Calculated properties

FeAgNaBr$_4$ (space group P2/m, monoclinic) / PBEsol+SOC (remark: doubtful: it includes the strain energy of another functional's geometry) / mixing enthalpy with respect to Cmmm Ag$_2$FeBr$_4$ and Cmmm Na$_2$FeBr$_4$: 9.473 meV atom⁻¹
AlZr$_4$Ge (space group I422, tetragonal) / r2SCAN meta-GGA / plasma frequency anisotropy ω$_p$,mid/ω$_p$,max along the principal axes: 0.92 / solar absorptance α$_s$ (flat surface): 45 % / daylight transmittance at a film thickness of 10 nm: 26 % / Q$_{LSP}$ (−ε′/ε″) at 633 nm: 0.00 / power reflection coefficient at 633 nm: 51 % / reflectance contrast between polarisations at 633 nm: 4 points
SiTe$_2$ (silicon ditelluride) (space group Pa$\bar{3}$, cubic) / DFT-LDA / electronic density of states near the Fermi level (within about 0.4 eV): 0.576 states/eV per atom
InBaGe (space group P3m1, trigonal) / r2SCAN meta-GGA (remark: metallic, and in good metals electrons carry most of the heat) / electronic heat conductivity λ$_e$ at 300 K by the Wiedemann–Franz–Lorenz law: 8.4 W/mK / B/G: 1.35 / longitudinal wave speed c$_L$: 3.74 km s⁻¹ / speed of sound (transverse waves): 2.28 km s⁻¹ / average acoustic velocity: 2.52 km s⁻¹ / Debye temperature θ$_D$: 237 K / minimum lattice thermal conductivity: 0.46 W/mK
W$_2$NbSi$_6$ (space group C222, orthorhombic) / r2SCAN meta-GGA / lowest zone-centre optic mode frequency (negative when imaginary): 154.3 cm⁻¹
Pd$_2$Eu$_3$P$_4$ (space group C2/m, monoclinic) / r2SCAN meta-GGA / N(E$_F$): 0.72 per eV per atom
Sn$_2$Nb$_3$Ta$_3$ (space group R32, rhombohedral) / r2SCAN meta-GGA / G: 24 GPa / Young's modulus: 68 GPa
a-Si$_{0.4}$N$_{0.4}$O$_{0.2}$, hydrogen replacing nitrogen, mean over sites / HSE06 hybrid DFT (remark: this method failed its lab check in oxides; a learned potential made the glass) / transition level ε(2+/+) measured from the VBM: 1.59 eV / transition level ε(2+/+) measured down from the CBM: 3.10 eV / transition level ε(+/0) measured from the VBM: 1.42 eV / transition level ε(+/0) measured down from the CBM: 3.26 eV / transition level ε(0/−) measured from the VBM: 3.79 eV / transition level ε(0/−) measured down from the CBM: 0.90 eV
perovskite CaSnO$_3$(010) on top of Mg$_2$SiO$_4$(101) / r2SCAN+rVV10 with HSE06 band edges / valence band offset E$_v$(CaSnO$_3$) − E$_v$(Mg$_2$SiO$_4$): -0.41 eV / conduction band offset E$_c$(CaSnO$_3$) − E$_c$(Mg$_2$SiO$_4$): -2.98 eV
C$_{22}$H$_{24}$N$_4$O$_4$Zn (space group P$\bar{1}$, triclinic), missing hydrogen atom, site 2i at 0.35 0.5 0.93 / HSE06 hybrid DFT / transition level ε(+/0) measured from the VBM: 2.28 eV / transition level ε(+/0) measured down from the CBM: 0.59 eV / transition level ε(0/−) measured from the VBM: 2.60 eV / transition level ε(0/−) measured down from the CBM: 0.26 eV
defect chalcopyrite zinc thiogallate, small electron polaron / r2SCAN meta-GGA (remark: no self-trapped carrier was found) / trapping energy: 0.00 eV
PuMgNaCl$_6$ (space group P$\bar{3}$1c, trigonal) / r2SCAN+U / absolute local spin moment on Pu including SOC: 4.56 μ_B / total spin magnetic moment with spin-orbit coupling: 4.86 μB per formula unit